First-principles data

1. LaSiBi (space group Cmcm): r²SCAN+rVV10 density of states at the Fermi level with spin-orbit coupling 0.31 per eV per atom
2. tetragonal Ir2 Pd1 Rh3 (space group P4/mmm, No. 123): r2SCAN meta-GGA density of states at the Fermi level with spin-orbit coupling 1.21 per eV per atom
3. orthorhombic Er1 Ga1 Ir1 (space group Pnma, No. 62): r2SCAN meta-GGA density of states at the Fermi level with spin-orbit coupling 0.50 per eV per atom
4. tetragonal Ir1 La2 Ni4 Sb3 (space group P-4m2, No. 115): r2SCAN meta-GGA density of states at the Fermi level with spin-orbit coupling 0.80 per eV per atom